r2SCAN meta-GGA gives Mo2TaSi6 [C222] an interband part of Im ε(ω) at a photon energy of 0.5 eV of 21, an interband part of Im ε(ω) at a photon energy of 0.75 eV of 14, an interband part of Im ε(ω) at a photon energy of 1 eV of 7.2, an interband part of Im ε(ω) at a photon energy of 1.25 eV of 6.7, an interband part of Im ε(ω) at a photon energy of 1.5 eV of 14 and an interband part of Im ε(ω) at a photon energy of 2 eV of 22. r²SCAN+rVV10 gives Y4CaSb5 [Immm] an yttrium 4d occupation number per atom of 2.0, an antimony 5s occupation number per atom of 1.6, an EF-referenced center of mass of the occupied Sb 5s partial DOS of -8.46 eV, an antimony 5p occupation number per atom of 4.0 and an EF-referenced center of mass of the occupied Sb 5p partial DOS of -1.56 eV. GFN1-xTB (tight binding) gives In2Al3P5 [I-4m2] (at 2 GPa) a frequency of the lowest Γ-point optical mode (negative values denote imaginary frequencies) of 46.34 cm-1. r²SCAN+U+rVV10 shifted to the HSE06 gap gives HgVSbCl6 [P312] a computed absorption threshold measured from the band-gap energy of 0.04 eV, an energy at which direct absorption first reaches 10 per micrometre of 1.69 eV, an optical absorption coefficient for vertical transitions at a wavelength of 589 nm of 0.73 per μm and a photovoltaic efficiency limit of a 0.5 μm film from direct optical transitions of 25.5 %. HSE06 hybrid DFT predicts that Bi2Mg3 [Ia-3] has a computed direct band gap of 1.02 eV. HSE06 hybrid DFT gives VP2O7 [P2_1] a computed band gap Eg of 2.79 eV. r²SCAN+rVV10 predicts that Ga2InBa2As4 [C2/m] has an interband part of Im ε(ω) at a photon energy of 0.5 eV of 8.6, an interband part of Im ε(ω) at a photon energy of 0.75 eV of 11, an interband part of Im ε(ω) at a photon energy of 1 eV of 9.9, an interband part of Im ε(ω) at a photon energy of 1.25 eV of 9.2, an interband part of Im ε(ω) at a photon energy of 1.5 eV of 5.1 and an interband part of Im ε(ω) at a photon energy of 2 eV of 7.2. HSE06+BSE predicts that Li3SeH [Pm-3m] has an Eb (lowest direct exciton) of 0.379 eV, a spectral position of the lowest-energy bright exciton of 4.680 eV and an index of refraction n at a wavelength of 589 nm accounting for electron-hole attraction of 2.611. r2SCAN meta-GGA predicts that an Al5Ga4(100) slab [Cmmm] (Ga2Al termination above 3 Al) has a scalar surface stress ½ Tr f (positive if tensile) of 1.3 N/m. r2SCAN meta-GGA gives orthorhombic AlCsH4 a C44 of 2.8 GPa, a C55 of 5.3 GPa and a C66 of 7.8 GPa. r²SCAN+rVV10 predicts that Ce(001) on B-ended Ta2B(001) (CuAl2 structure) has an ideal work of separation of 3.27 J/m^2, a work of adhesion Wad (at most 2γ_metal) of 2.92 J/m^2, a wetting angle of 0 degrees and a film–substrate separation of 1.87 angstrom. r2SCAN meta-GGA gives a MgCu2SiTeSe3(110) slab [Cm] (a half layer of Mg termination above Te and, on the other side, a half layer of Mg termination above Se) a mean E_surf of 0.46 J/m^2 and a mean direction-averaged surface stress (tensile positive) of -0.2 N/m. r2SCAN meta-GGA predicts that Al3Ni2Y5 [Cmcm] has an abs. cross section per particle volume (small sphere in water, 400–700 nm) of 19 μm²/μm³ and an abs. cross section per particle volume (small sphere in water, 700–1350 nm) of 6.1 μm²/μm³. r2SCAN meta-GGA predicts that CuNiCaSi2 [I-4m2] has a zz component of the Si electric-field-gradient tensor in its principal axis system of 1.83 ×10²¹ V/m² and a η of the EFG at Si of 0.53. r2SCAN meta-GGA predicts that Ca2Ag2Sn [C2/c] has a R(450 nm) of 59 %, a R(550 nm) of 61 %, a R(633 nm) of 61 % and a R(650 nm) of 61 %. r2SCAN meta-GGA gives the complex formed by a substitutional carbon impurity at the oxygen site and a substitutional tin impurity at the hafnium site in monoclinic HfO2 a (4+/2+) thermodynamic transition level above the valence band edge of 1.73 eV and a (2+/2−) thermodynamic transition level above the valence band edge of 2.14 eV.